Computed values

compound	symmetry	case	method	Θ<sub>D</sub> (elastic) [K]
BaSr2Y4O9	R3	-	DFT-PBEsol	402.7
monoclinic Ga<sub>2</sub>AlAsS<sub>3</sub>	No. 8	-	PET-OMAD-S (machine-learned potential)	294.8
YTlSSe	P-6m2	-	DFT-PBEsol	223.8
La2AgAuO4	P-1	1 + 1 superlattice	SevenNet-0+D3(BJ) (machine-learned potential)	254.5
MgIr2O6	Cmmm	-	MACE-MPA-0 (machine-learned potential)	416.0
cubic SrCaAlTaO<sub>6</sub>	No. 216	-	DFT-PBEsol	616.9